Compound & Symmetry & experimental value & Functional & Result \\
\hline
MnFe2Pt & P4/mmm & - & DFT-r2SCAN & shear modulus 45 GPa; Young's modulus 124 GPa \\
tetragonal aluminum trifluoride & P42/mnm & - & DFT-r2SCAN & shear modulus 55 GPa; Young's modulus 135 GPa \\
Y3NiAl5 & P-62m & - & DFT-r2SCAN & shear modulus 65.5 GPa; Young's modulus 157 GPa; Poisson ratio 0.20; density 4.24 g/cm³; hydrostatic bulk modulus 86.9 GPa; universal anisotropy index 0.41 \\
tetragonal CaMn4Al8 & I4/mmm & - & DFT-r2SCAN & shear modulus 68.4 GPa; Young's modulus 160 GPa; Poisson ratio 0.17; density 3.81 g/cm³; hydrostatic bulk modulus 81.4 GPa; universal anisotropy index 0.16 \\
Mg4Ni7Ge6 & Im-3m & - & DFT-r2SCAN & shear modulus 77.6 GPa; Young's modulus 192 GPa; Poisson ratio 0.24; density 6.66 g/cm³; hydrostatic bulk modulus 121 GPa; universal anisotropy index 0.00 \\
YPd2F8 & C2/m & - & DFT-r2SCAN & shear modulus 17.2 GPa; Young's modulus 45.2 GPa; Poisson ratio 0.32; density 4.72 g/cm³; hydrostatic bulk modulus 31.6 GPa; universal anisotropy index 4.4 \\
monoclinic Ca3SiO4Cl2 & P21/c & - & DFT-r2SCAN & shear modulus 30.0 GPa; Young's modulus 73.6 GPa; Poisson ratio 0.23; density 2.73 g/cm³; hydrostatic bulk modulus 42.5 GPa; universal anisotropy index 0.44 \\
monoclinic Zn3V2TeO10 & P21/c & Zn3V2TeO10 (phase not stated): density 4.447 g/cm³ (calculated from X-ray cell) & DFT-r2SCAN & shear modulus 25.3 GPa; Young's modulus 67.8 GPa; Poisson ratio 0.34; density 4.48 g/cm³; hydrostatic bulk modulus 67.2 GPa; universal anisotropy index 0.38 \\
orthorhombic Ca2MnSb2 & Cmc21 & - & r²SCAN+rVV10 & shear modulus 22.6 GPa; Young's modulus 57.0 GPa; Poisson ratio 0.26; density 4.39 g/cm³; hydrostatic bulk modulus 35.7 GPa; universal anisotropy index 1.3 \\
rhombohedral Zr16N17 & R-3m & - & DFT-r2SCAN & shear modulus 133 GPa; Young's modulus 338 GPa \\
triclinic C9H16ClCuNO8 & P-1 & - & r²SCAN+rVV10 & shear modulus 7.2 GPa; Young's modulus 19.5 GPa; Poisson ratio 0.36; density 1.78 g/cm³; hydrostatic bulk modulus 20.3 GPa; universal anisotropy index 2.9 \\
tetragonal BaYBi & I4/mmm & - & r²SCAN+rVV10 & shear modulus 18.6 GPa; Young's modulus 47.7 GPa; Poisson ratio 0.28; density 6.46 g/cm³; hydrostatic bulk modulus 36.9 GPa; universal anisotropy index 0.80 \\
monoclinic La2Pt2Al & C2/c & - & DFT-r2SCAN & shear modulus 31.6 GPa; Young's modulus 85.4 GPa; Poisson ratio 0.35; density 10 g/cm³; hydrostatic bulk modulus 96.3 GPa; universal anisotropy index 0.15 \\
MgSe2O7 & P-1 & - & DFT-r2SCAN & shear modulus 17.5 GPa; Young's modulus 43.6 GPa; Poisson ratio 0.25; density 3.25 g/cm³; hydrostatic bulk modulus 23.7 GPa; universal anisotropy index 2.5 \\
monoclinic Ba2Zn3In2 & C2/m & - & DFT-r2SCAN & shear modulus 15.6 GPa; Young's modulus 40.7 GPa; Poisson ratio 0.31; density 5.59 g/cm³; hydrostatic bulk modulus 34.9 GPa; universal anisotropy index 1.3 \\
triclinic Zr4Ni & P-1 & - & DFT-r2SCAN & shear modulus 27.6 GPa; Young's modulus 75.9 GPa; Poisson ratio 0.38; density 6.85 g/cm³; hydrostatic bulk modulus 99.6 GPa; universal anisotropy index 0.72 \\
ScPt2Ga4 & R-3m & - & DFT-PBEsol & shear modulus 43 GPa; Young's modulus 118 GPa \\
Y6BiSb3Se2 & C2/m & - & r²SCAN+rVV10 & shear modulus 43.1 GPa; Young's modulus 107 GPa; Poisson ratio 0.24; density 6.28 g/cm³; hydrostatic bulk modulus 69.4 GPa; universal anisotropy index 1.1 \\
yttrium zirconate pyrochlore & - & - & r²SCAN+rVV10 & shear modulus 98 GPa; Young's modulus 248 GPa \\
orthorhombic BaF3 & Pmmn & - & DFT-r2SCAN & shear modulus 17.2 GPa; Young's modulus 47.1 GPa; Poisson ratio 0.37; density 4.84 g/cm³; hydrostatic bulk modulus 57.5 GPa; universal anisotropy index 1.0 \\
CrS2 & Fd-3m & - & DFT-r2SCAN & shear modulus 19.2 GPa; Young's modulus 51.0 GPa; Poisson ratio 0.33; density 3.53 g/cm³; hydrostatic bulk modulus 49.2 GPa; universal anisotropy index 0.02 \\
orthorhombic AgCrZrS4 & Imma & - & DFT-r2SCAN & shear modulus 26.3 GPa; Young's modulus 71.1 GPa; Poisson ratio 0.35; density 4.38 g/cm³; hydrostatic bulk modulus 78.8 GPa; universal anisotropy index 0.61 \\
Au7Zn3 & C2/m & - & DFT-r2SCAN & shear modulus 16.7 GPa; Young's modulus 48.3 GPa; Poisson ratio 0.44; density 15.9 g/cm³; hydrostatic bulk modulus 137 GPa; universal anisotropy index 2.2 \\
monoclinic Hf6N5 & C2/m & - & r²SCAN+rVV10 & shear modulus 139 GPa; Young's modulus 353 GPa \\